First-principles data

compound  space group  method  result
rhombohedral AsIn5P4  R3m  DFT-PBEsol  cell volume (hexagonal axes) 778.4 Å³; number of formula units Z 3
tetragonal ZrOS  P4/nmm  r2SCAN+rVV10  cell volume 82.08 Å³; number of formula units Z 2
monoclinic C6Ta5Zr  C2/m  DFT-r2SCAN  cell volume 273.1 Å³; number of formula units Z 2
CsNaS2  P63/mmc  r2SCAN+rVV10  cell volume 246.2 Å³; number of formula units Z 2
tetragonal Pd4S  P-421c  DFT-r2SCAN  cell volume (Z = 2) 149.0 Å³
triclinic Ag2Mo2O7  -  r2SCANh  cell volume 293.0 Å³; number of formula units Z 2; volume per atom 13.32 Å³
orthorhombic CSc3Zn  Cmcm  r2SCAN+rVV10  cell volume 357.5 Å³; number of formula units Z 4
IrCuAl4  I422  PET-OMAD-S (machine-learned potential)  cell volume (12 atoms) 180.1 Å³
AgZn2BO4  I-42m  DFT-r2SCAN  cell volume 166.1 Å³; number of atoms in the cell 16
tetragonal FNbO3Rb2  I4mm  SevenNet-0 (machine-learned potential)  cell volume 242.1 Å³; number of atoms in the cell 14
trigonal GaGeS3  P-31m  r2SCAN+rVV10  cell volume (Z = 2) 206.2 Å³
In2B2PSbAs2  Pm  DFT-r2SCAN  cell volume (8 atoms) 166.5 Å³
Na2PtF6  P321  DFT-r2SCAN  cell volume (Z = 3) 382.9 Å³
rhombohedral B2MgO6Si  R-3  PET-MAD-S 1.6 (machine-learned potential)  cell volume (hexagonal axes, 30 atoms) 246.1 Å³; volume per atom 8.203 Å³
tetragonal AgCl5K4  I4  DFT-PBEsol  cell volume 564.6 Å³; number of atoms in the cell 20
tetragonal FeO2SSr  P4/mmm  DFT (LDA)  cell volume (Z = 1) 67.07 Å³
AgAl3  P21/m  DFT-PBEsol  cell volume 129.8 Å³; number of atoms in the cell 8
tetragonal Ba2In2O5  P4/mmm  DFT-PBEsol  cell volume 146.1 Å³; number of formula units Z 1
HfWSe5  I4mm  PET-OMat-S (machine-learned potential)  cell volume (14 atoms) 571.1 Å³
halite (ClNa)  -  RPBE  cell volume (Z = 4) 199.3 Å³
tetragonal CrErO4  I4122  r2SCAN+U  cell volume 307.4 Å³; number of atoms in the cell 24
tetragonal CuLaOS  P4/nmm  MACE-MPA-0 (machine-learned potential)  cell volume 136.6 Å³; number of atoms in the cell 8; volume per atom 17.08 Å³
Ba4Ti2IrO10  Cmce  DFT-r2SCAN  cell volume 1015 Å³; number of formula units Z 4
tetragonal AlInSb2  I-42d  HSEsol  cell volume 498.1 Å³; number of formula units Z 4
CeHo5N6  C2/m  DFT-r2SCAN  cell volume (Z = 2) 348.2 Å³
trigonal Cu2F9Fe  P-3m1  r2SCAN+U  cell volume 160.2 Å³; number of atoms in the cell 12; volume per atom 13.35 Å³
BaCdO2  Pnma  SCAN+rVV10  cell volume 267.9 Å³; number of atoms in the cell 16
trigonal BiCsLi2  P-3m1  r2SCAN+rVV10  cell volume 255.0 Å³; number of formula units Z 2
BaSiO3  P212121  DFT-r2SCAN  cell volume (Z = 4) 321.6 Å³
monoclinic S8Sn2TiV  P2/m  r2SCAN+D3(BJ)  cell volume 249.7 Å³; number of atoms in the cell 12
Si2Ge3C3  R3m  DFT-PBE  cell volume (hexagonal axes) 338.4 Å³; number of formula units Z 3
tetragonal HgO6TeW  P-421m  PET-OMAD-S (machine-learned potential)  cell volume (18 atoms) 256.0 Å³; volume per atom 14.22 Å³